Crystal & Space group & Functional & Remark & Result \\
\hline
IrAlSi & F$\bar{4}$3m, cubic & r²SCAN & - & magnetic moment per formula unit 0.00 μB \\
V$_{2}$AgPd$_{5}$ & I4/mmm, tetragonal & r²SCAN & not the ground state & magnetic moment 3.74 μB/formula unit \\
GdBi$_{11}$O$_{12}$(SO$_{3}$)$_{6}$ & P1, triclinic & r²SCAN & the magnetic order is undecided & magnetic moment per formula unit 7.00 μB \\
Ba6Bi5Sb4 & Immm & r²SCAN+rVV10 & - & magnetic moment 0.00 μB per formula unit \\
HoSbTe$_{3}$ & R3m, rhombohedral & r²SCAN+D4 & 4f moments left out & magnetic moment per formula unit 0.00 μB \\
PtCoCu$_{6}$ & P4/mmm, tetragonal & r²SCAN & another spin order may be lower & total magnetic moment 1.71 μB per formula unit \\
ilmenite-type lithium tantalate & - & HSE06 & - & net magnetisation per formula unit 0.00 μ_B \\
YPdRuO$_{5}$ & Pbam, orthorhombic & r²SCAN & - & total magnetic moment 0.00 μB per formula unit \\